DFT results

monoclinic MnFe3Ge4 (#8) | r2SCAN | net moment: 9.30 μB/formula unit
GdIr2P (P6222) | r2SCAN (remark: the magnetic order is undecided) | net moment: 7.05 μB/formula unit
tetragonal Sc5Pt26Te10 (#79) | r2SCAN | net moment: 0.00 μB/formula unit
trigonal NaLaGe4 (#164) | r2SCAN | net moment: 0.00 μB/formula unit
orthorhombic GaGdO3 (#63) | HSE06 (remark: another spin order may be lower) | net moment: 7.0 μB/formula unit
C54 titanium disilicide | revTPSS | net moment: 0.00 μB/formula unit
tetragonal Gd2BiO2 (#139) | PBEsol (remark: other calculations of this phase find no net moment) | net moment: 13.90 μB/formula unit
rhombohedral Ag2MnV3Se2S6 (#160) | r2SCAN+rVV10 | net moment: 8.02 μB/formula unit
tetragonal BaMnAsBi (#139) | PBE | net moment: 0.00 μB/formula unit
orthorhombic CsIrO4 (#46) | r2SCAN+rVV10 | net moment: 0.00 μB/formula unit
hexagonal KLi2Hg3 (#191) | r2SCAN | net moment: 0.00 μB/formula unit
trigonal Ti3Pt2C2 (#164) | r2SCAN | net moment: 0.00 μB/formula unit
rhombohedral NiSc2SiO6 (#148) | PBEsol (remark: another spin order may be lower) | net moment: 2.0 μB/formula unit
triclinic ScGa2RhO6 (#2) | r2SCAN | net moment: 0.00 μB/formula unit
triclinic Li14MnFeO9 (#1) | PBE+U (remark: another spin order may be lower) | net moment: 9.0 μB/formula unit
tetragonal CeMn4Al8 (#139) | r2SCAN | net moment: 0.00 μB/formula unit
tetragonal Sc2CoSn (#123) | HISS (remark: doubtful; another spin order may be lower) | net moment: 1.03 μB/formula unit
monoclinic Ca3MgV2O9 (#15) | r2SCAN | net moment: 0.00 μB/formula unit
rhombohedral Ca2YNbO6 (#146) | PBEsol | net moment: 0.00 μB/formula unit
monoclinic Ta5Ge (#6) | r2SCAN | net moment: 0.00 μB/formula unit
Ba2ScPaO6 (Fm-3m) | r2SCAN | net moment: 0.00 μB/formula unit
tetragonal Zr2Pd2GaBi (#115) | r2SCAN | net moment: 0.00 μB/formula unit
CsSbTeSe (R3m) | r2SCAN+rVV10 | net moment: 0.00 μB/formula unit
rhombohedral Na2FeRuO6 (#148) | PBEsol (remark: another spin order may be lower) | net moment: 2.17 μB/formula unit
Ag2MnAuCl6 (P1) | r2SCAN+U+rVV10 | net moment: 4.01 μB/formula unit
trigonal GaSeBr (#156) | HSE06+D3 | net moment: 0.00 μB/formula unit
tetragonal Fe2IrZn (#123) | LDA (remark: other calculations of this phase find no net moment) | net moment: 5.94 μB/formula unit
rhombohedral NiMn2V3(PO4)6 (#146) | r2SCAN+U | net moment: 3.00 μB/formula unit
monoclinic Na2CeO3 (sodium cerate) (#12) | r2SCAN+rVV10 | net moment: 0.00 μB/formula unit
tetragonal AlPBr4Cl4 (#115) | r2SCAN+D4 | net moment: 0.00 μB/formula unit
rhombohedral Ta2VFe3 (#166) | vdW-DF2 (remark: other calculations of this phase find no net moment) | net moment: 2.50 μB/formula unit
monoclinic Ni3Mo2O6 (#12) | r2SCAN+U | net moment: 0.00 μB/formula unit